We ran r²SCAN on CrMn3S6 [R-3] (600 K) (remark: metallic, and in good metals electrons carry most of the heat; the lattice part leaves out scattering by electrons, so may be too high) and found that its lattice thermal conductivity is 1.4 W/(m K), its isotopically pure lattice thermal conductivity is 1.4 W/(m K), its lattice thermal conductivity in 100 nm grains is 1.2 W/(m K), its lattice thermal diffusivity is 0.62 mm²/s, its isochoric heat capacity is 2.22 MJ/(m³ K) and its heat capacity weighted anharmonic linewidth percent of frequency is 7.3.
When BiPd6Se [R-3m] is calculated with r²SCAN, the shear modulus is 17.7 GPa, the Young's modulus is 50.9 GPa, the Poisson ratio is 0.44, the density is 11.6 g/cm³, the hydrostatic bulk modulus is 139 GPa and the universal anisotropy index is 9.1.
When Ba2InSb3Te [Cm] is calculated with r²SCAN, the volume is 36 Å³/atom.
We ran r2SCAN+rVV10 on Ba2La2Se5 [Cmce] and found that its field gradient Vzz (Ba) is -9.29 ×10²¹ V/m², its field gradient's asymmetry (Ba) is 0.96, its quadrupole coupling size (Ba) is 53.0 MHz, its highest NQR line (Ba) is 30.3 MHz, its field gradient Vzz (La) is 1.57 ×10²¹ V/m² and its field gradient's asymmetry (La) is 0.50.
We ran r²SCAN on Mn2S4Sn(110) [Cmmm] (terminated by half a layer of Mn over 2 S) and found that its surface energy is 0.5 J/m2.
When Pd13Zn3 [Amm2] is calculated with r²SCAN, the states at the Fermi level per eV per atom of its element (Pd 4d) is 1.04 and the states at the Fermi level per eV per atom of its element (Zn 3d) is 0.007.
We ran r2SCAN+rVV10 on S5Y3 [P63/mmc] (remark: the magnetic order is undecided) and found that its largest atomic moment is 0.19 μB, its magnetisation is 0.05 T, its size of the spin polarisation at Fermi level is 48 % and its lead of parallel spins over the best other order is 0.0 meV per magnetic atom.
We ran r²SCAN on GeTi3 [Cmcm] and found that its energy of formation is -0.5 eV/atom.
When AgIr7 [P4/mmm] (-0.5% biaxial strain in the (110) plane) is calculated with PET-OMat-S (machine-learned potential), the lowest optical phonon at the zone centre (negative if imaginary) is 49.78 cm⁻¹.
When Na5PoO6 [C2/m] is calculated with r²SCAN, the volume is 13 Å³/atom.
We ran vdW-DF2 on ordered VPtSe3.5Te0.5 [P3m1] (ferromagnetic (10-10) sheets with alternating magnetization) and found that its net moment is 0.0 μB/atom.
When Ir4ScSr [F-43m] is calculated with PET-OMat-S (machine-learned potential), the energy of formation is -0.4 eV/atom.
When O8S2TlY [P-3m1] is calculated with r²SCAN, the nearest neighbours (S–O) is 1.45 Å, the nearest neighbours (Y–O) is 2.22 Å and the nearest neighbours (Tl–O) is 3.17 Å.
We ran GGA-PBEsol on IrZnIn2 [P63/mmc] and found that its density of states within about 0.2 eV of the Fermi level is 0.226 states/eV per atom, its shear modulus (Hill average) is 43.07 GPa, its Young's modulus (Hill average) is 116.3 GPa, its elastic constant C11 is 194.3 GPa, its elastic constant C12 is 131.7 GPa and its elastic constant C13 is 70.78 GPa.
When Bi3LaMn8O20 [Pm] is calculated with r2SCAN+U, the distance to the next valence band of its spin is 0.10 eV.
We ran r2SCAN+SOC on GaIrRuV [F-43m] (pressurized to 4.5 GPa) and found that its net moment is 0.3 μB/atom.